rev-vdW-DF2 run on Nb2PdSe6 [Cmc21, No. 36] finished: unit cell volume = 810.0 Å³, number of formula units Z = 4
GGA-PBEsol run on BaPbO2 [R-3m] (remark: doubtful) finished: unit cell volume (hexagonal axes) = 281.9 Å³, number of atoms in the cell = 12
r²SCAN+rVV10 run on LaRuPb [P4/nmm, No. 129] finished: unit cell volume = 154.2 Å³, number of formula units Z = 2, volume per atom = 25.70 Å³
rev-vdW-DF2 run on NbSn3Se8 [P3m1] finished: unit cell volume (Z = 1) = 305.0 Å³
r²SCAN run on Sr2PtGa3 [P-6m2, No. 187] finished: unit cell volume (Z = 1) = 150.4 Å³, volume per atom = 25.07 Å³
PET-OMat-S+D3(BJ) (machine-learned potential) run on W2Mo2SeS7 [Cm] finished: unit cell volume (24 atoms) = 428.2 Å³, volume per atom = 17.84 Å³
PET-OMAD-S (machine-learned potential) run on Ca2ScAg3 [P4/mmm, No. 123] finished: unit cell volume = 134.4 Å³, number of atoms in the cell = 6
GGA-PBEsol run on YScAl2N4 [Pmm2, No. 25] finished: unit cell volume = 85.31 Å³, number of formula units Z = 1, volume per atom = 10.66 Å³
GGA-PBEsol run on BaAuZn2Ga [I4mm, No. 107] finished: unit cell volume = 215.0 Å³, number of formula units Z = 2
PET-MAD-S 1.6 (machine-learned potential) run on Rb2LiRhCl6 [P-3m1, No. 164] finished: unit cell volume = 253.1 Å³, number of formula units Z = 1
r²SCAN+rVV10 run on RbCaI3 [R-3, No. 148] finished: unit cell volume (hexagonal axes, Z = 6) = 1388 Å³, volume per atom = 46.28 Å³
r²SCAN run on AgAsSe2 [P4mm, No. 99] finished: unit cell volume (4 atoms) = 90.56 Å³, volume per atom = 22.64 Å³
PET-OMat-S (machine-learned potential) run on Al2Mo3W2 [R-3m, No. 166] finished: unit cell volume (hexagonal axes) = 330.1 Å³, number of atoms in the cell = 21, volume per atom = 15.72 Å³
rVV10 run on Sn2Te2Se [C2/m, No. 12] finished: unit cell volume (Z = 2) = 311.6 Å³
optB88-vdW run on γ-GaSe [R3m, No. 160] finished: unit cell volume (hexagonal axes, 12 atoms) = 311.7 Å³
GGA-PBE run on BeAu [Pm-3m, No. 221] finished: unit cell volume (2 atoms) = 25.99 Å³, volume per atom = 12.99 Å³
GFN1-xTB (tight binding) run on B7NP6 [I-4m2] finished: unit cell volume = 309.6 Å³, number of formula units Z = 2
r²SCAN run on BaAu2Sn4 [P42/mnm, No. 136] finished: unit cell volume (14 atoms) = 371.1 Å³
GGA-PBEsol run on CsRbAgP [P21/m, No. 11] finished: unit cell volume = 254.2 Å³, number of formula units Z = 2
PET-OMat-S (machine-learned potential) run on Ca2CdZnSe4 [I-42m, No. 121] finished: unit cell volume = 496.7 Å³, number of formula units Z = 2, volume per atom = 31.05 Å³
r²SCAN+rVV10 run on Mg2Ti3O8 [P63mc] finished: unit cell volume = 280.0 Å³, number of atoms in the cell = 26
MACE-MPA-0 (machine-learned potential) run on hexagonal Pr2O3 finished: unit cell volume = 80.26 Å³, number of formula units Z = 1, volume per atom = 16.05 Å³
r²SCAN run on LiIr2O6 [C2/c, No. 15] finished: unit cell volume (36 atoms) = 466.9 Å³
MACE-MPA-0 (machine-learned potential) run on zinc-blende BeSe finished: unit cell volume (Z = 4) = 142.1 Å³